1. monoclinic Ge$_{2}$PS$_{3}$Sc$_{6}$ (C2/m): r²SCAN absorptive part ε$_{2}$ of the interband dielectric function averaged from 800 to 2500 nm 10
2. Sr2Cu4As3P (P-4m2): r²SCAN absorptive part ε$_{2}$ of the interband dielectric function averaged from 800 to 2500 nm 18
3. hexagonal lanthanum rhodium arsenide LaRhAs (P6$_{3}$/mmc): r²SCAN absorptive part ε$_{2}$ of the interband dielectric function averaged from 800 to 2500 nm 21
4. orthorhombic Zr-Ir-Pt-Cu compound ZrIrPtCu (Pmmm): r²SCAN absorptive part ε$_{2}$ of the interband dielectric function averaged from 800 to 2500 nm 19
5. tetragonal strontium ruthenium boride SrRu$_{2}$B$_{2}$ (I4/mmm): r²SCAN absorptive part ε$_{2}$ of the interband dielectric function averaged from 800 to 2500 nm 11
6. Ta5Ge3 (I4/mcm): r²SCAN absorptive part ε$_{2}$ of the interband dielectric function averaged from 800 to 2500 nm 38
7. monoclinic Pd-Au-In compound Pd$_{6}$Au$_{2}$In (C2/m): r²SCAN absorptive part ε$_{2}$ of the interband dielectric function averaged from 800 to 2500 nm 48
8. orthorhombic scandium molybdenum silicide ScMoSi (Pnma): r²SCAN absorptive part ε$_{2}$ of the interband dielectric function averaged from 800 to 2500 nm 26